r2SCAN+U predicts that monoclinic CuCr₄O₁₂ [C2] has a partial DOS of Cu 3d states at EF per eV and Cu atom of 0.027, a partial DOS of Cr 3d states at EF per eV and Cr atom of 0.071 and a partial DOS of O 2p states at EF per eV and O atom of 0.025.

r²SCAN predicts that cubic Co₃Al [Fm3̄m] has a partial DOS of Co 3d states at EF per eV and Co atom of 0.77 and a partial DOS of Al 3p states at EF per eV and Al atom of 0.22.

r2SCAN+U+rVV10 gives Fr3Co2Br8 [R-3m] a partial DOS of Co 3d states at EF per eV and Co atom of 0.52 and a partial DOS of Br 4p states at EF per eV and Br atom of 0.92.

r²SCAN predicts that hexagonal ScNbC₂ [P6₃/mmc] has a partial DOS of Sc 3d states at EF per eV and Sc atom of 0.13, a partial DOS of Nb 4d states at EF per eV and Nb atom of 0.24 and a partial DOS of C 2p states at EF per eV and C atom of 0.13.

r²SCAN gives orthorhombic Cu₂Ag₂Au₇ [Imm2] a partial DOS of Cu 3d states at EF per eV and Cu atom of 0.10, a partial DOS of Ag 4d states at EF per eV and Ag atom of 0.049 and a partial DOS of Au 5d states at EF per eV and Au atom of 0.074.

r²SCAN gives tetragonal Nb₃Ag₂ [I4/mmm] a partial DOS of Nb 4d states at EF per eV and Nb atom of 0.86 and a partial DOS of Ag 4d states at EF per eV and Ag atom of 0.065.

r²SCAN gives trigonal HfTa₃V₈ [P3m1] a partial DOS of Hf 5d states at EF per eV and Hf atom of 0.97, a partial DOS of Ta 5d states at EF per eV and Ta atom of 0.71 and a partial DOS of V 3d states at EF per eV and V atom of 1.08.

r²SCAN gives Y2Al3Sn4 [Cmce] a partial DOS of Y 4d states at EF per eV and Y atom of 0.48, a partial DOS of Al 3p states at EF per eV and Al atom of 0.15, a partial DOS of Sn 5s states at EF per eV and Sn atom of 0.044 and a partial DOS of Sn 5p states at EF per eV and Sn atom of 0.20.

r²SCAN gives tetragonal Ag₅Te₄ [I4/m] a partial DOS of Ag 4d states at EF per eV and Ag atom of 0.12, a partial DOS of Te 5s states at EF per eV and Te atom of 0.009 and a partial DOS of Te 5p states at EF per eV and Te atom of 0.82.

r²SCAN predicts that cubic Sc₃AlO [Pm3̄m] has a partial DOS of Sc 3d states at EF per eV and Sc atom of 0.95, a partial DOS of Al 3p states at EF per eV and Al atom of 0.037 and a partial DOS of O 2p states at EF per eV and O atom of 0.056.

r²SCAN predicts that Ca12PdZn6 [Im-3] has a partial DOS of Ca 3d states at EF per eV and Ca atom of 0.78, a partial DOS of Pd 4d states at EF per eV and Pd atom of 0.097 and a partial DOS of Zn 3d states at EF per eV and Zn atom of 0.007.

r²SCAN gives orthorhombic BaZnGa₂Ge [Imm2] a partial DOS of Ba 5d states at EF per eV and Ba atom of 0.16, a partial DOS of Zn 3d states at EF per eV and Zn atom of 0.007, a partial DOS of Ga 4s states at EF per eV and Ga atom of 0.038, a partial DOS of Ga 4p states at EF per eV and Ga atom of 0.20, a partial DOS of Ge 4s states at EF per eV and Ge atom of 0.022 and a partial DOS of Ge 4p states at EF per eV and Ge atom of 0.20.

r²SCAN predicts that tetragonal ScIr₄CuGa₂ [P4/mmm] has a partial DOS of Sc 3d states at EF per eV and Sc atom of 0.097, a partial DOS of Ir 5d states at EF per eV and Ir atom of 0.40, a partial DOS of Cu 3d states at EF per eV and Cu atom of 0.35, a partial DOS of Ga 4s states at EF per eV and Ga atom of 0.008 and a partial DOS of Ga 4p states at EF per eV and Ga atom of 0.076.

r²SCAN predicts that monoclinic Y₃Ir₂Ge₄ [C2/m] has a partial DOS of Y 4d states at EF per eV and Y atom of 0.66, a partial DOS of Ir 5d states at EF per eV and Ir atom of 0.42, a partial DOS of Ge 4s states at EF per eV and Ge atom of 0.021 and a partial DOS of Ge 4p states at EF per eV and Ge atom of 0.19.

r²SCAN predicts that V4AlC3 MAX phase [P63/mmc] has a partial DOS of V 3d states at EF per eV and V atom of 0.73, a partial DOS of Al 3p states at EF per eV and Al atom of 0.072 and a partial DOS of C 2p states at EF per eV and C atom of 0.028.

r²SCAN predicts that monoclinic ScZrAu₂ [Pm] has a partial DOS of Sc 3d states at EF per eV and Sc atom of 0.69, a partial DOS of Zr 4d states at EF per eV and Zr atom of 0.96 and a partial DOS of Au 5d states at EF per eV and Au atom of 0.073.